DFT results

HSE06+SOC gives the junction between CdS and HgxMg1−xS (x = 0.375), strained to ZnSe (001) an electron barrier from the first layer into the second of 0.189 eV, a hole barrier from the first layer into the second of 0.130 eV, a calculated first layer's gap of 2.041 eV and a calculated second layer's gap of 2.360 eV.

a dielectric-dependent hybrid+SOC predicts that the junction between PbTiO3 and SrSnxTi1−xO3 (x = 0.5), strained to SrTiO3 (001) (remark: this method failed a lab check: barrier for electrons) has an electron barrier from the first layer into the second of 1.378 eV.

HSE06+SOC gives Al0.625Ga0.375As/Al0.5625Ga0.4375P0.6875Sb0.3125 on GaAs(001) an electron barrier from the first layer into the second of -0.124 eV, a hole barrier from the first layer into the second of -0.330 eV, a calculated first layer's gap of 1.955 eV and a calculated second layer's gap of 1.501 eV.

HSE06+SOC gives the junction between AlxGa1−xAs (x = 0.4375) and GaAs1−xSbx (x = 0.125), strained to GaAs (001) an electron barrier from the first layer into the second of -0.391 eV, a hole barrier from the first layer into the second of -0.467 eV, a calculated first layer's gap of 1.916 eV and a calculated second layer's gap of 1.057 eV.

HSE06+SOC predicts that the junction between AlxGa1−xSb (x = 0.9375) and InAs1−xSbx (x = 0.125), strained to InAs0.875Sb0.125 (001) has an electron barrier from the first layer into the second of -1.42 eV, a hole barrier from the first layer into the second of 0.0773 eV, a calculated first layer's gap of 1.47 eV and a calculated second layer's gap of 0.130 eV.

a dielectric-dependent hybrid+SOC gives the junction between β-(AlxGa1−x)2O3 (x = 0.75) and β-AlInxGa1−xO3 (x = 0.25), strained to β-AlGaO3 (−201) an electron barrier from the first layer into the second of -0.663 eV, a calculated first layer's gap of 6.933 eV and a calculated second layer's gap of 5.849 eV.

HSE06+SOC predicts that the junction between Zn0.6875Mg0.3125S0.125Te0.875 and In0.125Al0.5Ga0.375Sb, strained to GaSb (110) (remark: this method failed a lab check: barrier for electrons) has an electron barrier from the first layer into the second of -0.088 eV.

HSE06+SOC gives the junction between InxAl1−xSb (x = 0.875) and In0.25Ga0.75As0.1875Sb0.8125, strained to In0.4375Ga0.5625Sb (001) (remark: a layer has next to no gap) an electron barrier from the first layer into the second of -0.368 eV, a hole barrier from the first layer into the second of 0.026 eV, a calculated first layer's gap of 0.356 eV and a calculated second layer's gap of 0.013 eV.